Calculated properties

compound, space group, functional, result
CaRuBH, "P4/nmm, no. 129", r2SCAN, unit cell volume 117.9 Å³; number of formula units Z 2
IrB3, "P-6m2, no. 187", r2SCAN, unit cell volume (4 atoms) 34.00 Å³
PtCu2, "P-3m1, no. 164", MACE-MPA-0 (machine-learned potential), unit cell volume (3 atoms) 40.53 Å³
TiPtSSe3, "Pm, no. 6", r2SCAN+D3(BJ), cell volume 125.6 Å³; number of formula units Z 1